DFT results

crystal; space group; functional; remark; result
MnCo7; Cmm2; MEAM (force field); -; cell volume (16 atoms) 177.6 Å³
Hg4Zn2S3Se3; P3m1; PET-OMAD-S (machine-learned potential); -; "cell volume (12 atoms) 297.9 Å³; volume per atom 24.82 Å³"
Ta2Pd4AgHg2 intermetallic; #12; PET-OMAD-S (machine-learned potential); -; "cell volume (Z = 2) 293.1 Å³; volume per atom 16.29 Å³"
CuAlCl4; P2/m; PBE+D3(BJ); -; "cell volume 124.8 Å³; number of formula units Z 1; volume per atom 20.79 Å³"
ZnGeP2; R3m; PET-MAD-S 1.6 (machine-learned potential); -; "cell volume (hexagonal axes) 241.6 Å³; number of formula units Z 3"
lutetium copper cobalt oxide Lu24Cu7CoO48; #2; r2SCAN+U; -; cell volume (80 atoms) 976.0 Å³
cesium indium fluoride Cs2InF5; #123; GAM; -; "cell volume 199.5 Å³; number of formula units Z 1"
strontium lead telluride SrPb4Te5; #166; r2SCAN+rVV10; -; "cell volume (hexagonal axes) 2087 Å³; number of formula units Z 6"
Zr2PtNi2 intermetallic; #127; PBEsol; -; "cell volume 154.2 Å³; number of atoms in the cell 10"
Na2HgSiS4; I-42m; WC; -; "cell volume (16 atoms) 387.8 Å³; volume per atom 24.24 Å³"
Cu; R-3m; PET-OMat-S (machine-learned potential); -; cell volume (hexagonal axes, 9 atoms) 106.2 Å³
Ru2SiGe3; #156; r2SCAN; -; "cell volume 101.7 Å³; number of formula units Z 1"
ZnCrSe2; P3m1; r2SCAN; -; "cell volume 85.68 Å³; number of atoms in the cell 4"
Mg4IrNiIn2 intermetallic; #187; optB88-vdW; -; cell volume (Z = 1) 154.7 Å³
FeAg3 intermetallic; #221; PET-OMat-S (machine-learned potential); not the ground state; "cell volume 66.91 Å³; number of atoms in the cell 4"
Y3Pd2Ag intermetallic; #123; r2SCAN; -; cell volume (6 atoms) 133.2 Å³